First-principles data

crystal	space group	method	result
Pr2HfN2S2	#139	MACE-MPA-0 (machine-learned potential)	cell volume 257.6 Å³; number of atoms in the cell 14; volume per atom 18.40 Å³
HfTa2VC3	R3m	GGA-PBEsol	volume of the conventional unit cell (hexagonal axes) 251.0 Å³; number of formula units Z 3
Mg4Pd3Pt	#166	r²SCAN	unit cell volume (hexagonal axes) 374.6 Å³; number of formula units Z 3
ScNi2B2C	#123	r²SCAN	unit cell volume 60.42 Å³; number of formula units Z 1
Ti2O3F2·4H2O	#12	r2SCAN+rVV10	unit-cell volume 350.4 Å³; number of formula units Z 2
Eu2ON	#123	HSE	conventional cell volume (Z = 1) 64.56 Å³
Mg5Si2N6	#21	HSE	conventional cell volume 271.4 Å³; number of formula units Z 2
Ra2BaPtPo2	#164	r2SCAN+rVV10	unit-cell volume (Z = 1) 256.0 Å³
Na2ZnSi2P4	#115	r2SCAN+rVV10	unit-cell volume (Z = 1) 169.3 Å³
CdInGaSe4	P222	GGA-PBEsol	cell volume V 187.9 Å³; number of formula units Z 1
CrIrAl2	#225	PET-OMat-S (machine-learned potential)	unit-cell volume 222.0 Å³; number of atoms in the cell 16
Ag2IrCuAl2	F222	GGA-PBEsol	volume of the conventional unit cell 381.0 Å³; number of atoms in the cell 24
PtCu	#63	TPSS	volume of the unit cell (8 atoms) 108.6 Å³
K2PbNiO4	#5	r2SCAN+U	unit cell volume 262.1 Å³; number of atoms in the cell 16; volume per atom 16.38 Å³
Zr2ZnN	P63/mmc	SG4	cell volume V (8 atoms) 127.6 Å³; volume per atom 15.95 Å³
Zr4CuRh	#123	vdW-DF3-opt2	unit cell volume 114.3 Å³; number of formula units Z 1